First-principles data

Zn0.9375Cd0.0625S0.375Te0.625/AlAs0.6875Sb0.3125, (110) orientation, at the in-plane lattice constant of InP by HSE06+SOC (remark: this method failed a lab check: barrier for electrons) -> barrier height for electrons going from Zn0.9375Cd0.0625S0.375Te0.625 to AlAs0.6875Sb0.3125 0.194 eV
La0.5Y0.5GaO3/NaNbO3 on NaNbO3(001) by a dielectric-dependent hybrid+SOC (remark: this method failed a lab check: barrier for electrons) -> barrier height for electrons going from La0.5Y0.5GaO3 to NaNbO3 -2.499 eV
In0.8125Ga0.1875As/In0.5625Ga0.4375As, (001) orientation, at the in-plane lattice constant of InP by HSE06+SOC -> barrier height for electrons going from In0.8125Ga0.1875As to In0.5625Ga0.4375As 0.104 eV, barrier height for holes going from In0.8125Ga0.1875As to In0.5625Ga0.4375As 0.0754 eV, calculated band gap of In0.8125Ga0.1875As 0.421 eV, calculated band gap of In0.5625Ga0.4375As 0.601 eV
AlAs0.1875P0.8125/In0.4375Al0.5625As on Al0.0625Ga0.9375As(001) by HSE06+SOC -> barrier height for electrons going from AlAs0.1875P0.8125 to In0.4375Al0.5625As 0.476 eV, barrier height for holes going from AlAs0.1875P0.8125 to In0.4375Al0.5625As -0.661 eV, calculated band gap of AlAs0.1875P0.8125 1.853 eV, calculated band gap of In0.4375Al0.5625As 1.668 eV
Al0.5625Ga0.4375P/AlP on GaP(110) by HSE06+SOC -> barrier height for electrons going from Al0.5625Ga0.4375P to AlP -0.263 eV, barrier height for holes going from Al0.5625Ga0.4375P to AlP 0.259 eV, calculated band gap of Al0.5625Ga0.4375P 2.197 eV, calculated band gap of AlP 2.193 eV
In0.5Ga0.5P/In0.1875Ga0.8125As, (110) orientation, at the in-plane lattice constant of AlAs by HSE06+SOC -> barrier height for electrons going from In0.5Ga0.5P to In0.1875Ga0.8125As -0.315 eV, barrier height for holes going from In0.5Ga0.5P to In0.1875Ga0.8125As -0.560 eV, calculated band gap of In0.5Ga0.5P 1.923 eV, calculated band gap of In0.1875Ga0.8125As 1.048 eV
ZnO/Mg0.1875Zn0.8125O, (0001) orientation, at the in-plane lattice constant of ZnO by HSE06+SOC -> barrier height for electrons going from ZnO to Mg0.1875Zn0.8125O 0.244 eV, calculated band gap of ZnO 2.472 eV, calculated band gap of Mg0.1875Zn0.8125O 2.857 eV
Sr0.5Pb0.5ZrO3/SrHfO3 on PbZr0.5Hf0.5O3(001) by a dielectric-dependent hybrid+SOC (remark: this method failed a lab check: barrier for electrons) -> barrier height for electrons going from Sr0.5Pb0.5ZrO3 to SrHfO3 0.832 eV
GaAs/AlAs0.4375P0.5625, (110) orientation, at the in-plane lattice constant of GaAs by HSE06+SOC -> barrier height for electrons going from GaAs to AlAs0.4375P0.5625 -0.080 eV, barrier height for holes going from GaAs to AlAs0.4375P0.5625 0.765 eV, calculated band gap of GaAs 1.304 eV, calculated band gap of AlAs0.4375P0.5625 1.989 eV
In0.125Ga0.875N/Al0.125Ga0.875N on GaN(0001) by HSE06+SOC -> barrier height for electrons going from In0.125Ga0.875N to Al0.125Ga0.875N 0.479 eV, calculated band gap of In0.125Ga0.875N 2.75 eV, calculated band gap of Al0.125Ga0.875N 3.47 eV
In0.75Ga0.25As/Al0.9375Ga0.0625As0.3125Sb0.6875 on AlAs0.25Sb0.75(001) by HSE06+SOC -> barrier height for electrons going from In0.75Ga0.25As to Al0.9375Ga0.0625As0.3125Sb0.6875 1.22 eV, barrier height for holes going from In0.75Ga0.25As to Al0.9375Ga0.0625As0.3125Sb0.6875 -0.0873 eV, calculated band gap of In0.75Ga0.25As 0.319 eV, calculated band gap of Al0.9375Ga0.0625As0.3125Sb0.6875 1.46 eV
KTaO3/LaAl0.25Y0.75O3 on PrScO3(001) by a dielectric-dependent hybrid+SOC (remark: this method failed a lab check: barrier for electrons) -> barrier height for electrons going from KTaO3 to LaAl0.25Y0.75O3 2.867 eV